Q: What does r²SCAN0 give for Mg$_3$VO$_4$ (P2/c) ((100) biaxial strain, ε$_∥$ = -3.6%, ε$_⊥$ = 0)?
A: The calculated band gap is 5.3 eV.

Q: What does PBE0 give for Nb$_2$CoIrSi$_2$ (P$\bar{4}$m2)?
A: The calculated band gap is 1.8 eV.

Task: estimate the r²SCAN+rVV10 result for GeN2Br2 (C2/m).
Answer: mean electron effective mass 0.46 electron masses

Q: What does r²SCAN+U+rVV10 give for Rb₂WBr₂F₄ (No. 139)?
A: The Neel temperature is 3.5 K, the mean field temperature is 5.1 K, the Curie Weiss temperature is -7.6 K, the magnon bandwidth is 1.7 meV, the fastest magnon speed is 0.86 km/s and the slowest magnon speed is 0.42 km/s.

Q: What does r2SCAN give for LaPd$_2$Ge (Pnma) (remark: metallic, and in good metals electrons carry most of the heat)?
A: The bulk over shear modulus is 3.57, the longitudinal sound speed is 4.09 km/s, the transverse sound speed is 1.84 km/s, the mean sound speed is 2.08 km/s, the Debye temperature is 229 K and the minimum lattice thermal conductivity is 0.59 W/(m K).

Q: What does r²SCAN+rVV10 give for Ca2AuSi (R3m)?
A: The bulk modulus is 32 GPa.

Q: What does r²SCAN+rVV10 give for a 2D form of FeNiTe (P$\bar{3}$m1) (2-layer slab) (remark: doubtful)?
A: The cleavage energy is 0.5 J/m².

Q: What does r2SCAN give for Ba$_2$LaRh$_4$Sb$_3$ (P$\bar{4}$m2)?
A: The states at the Fermi level is 0.56 per eV per atom.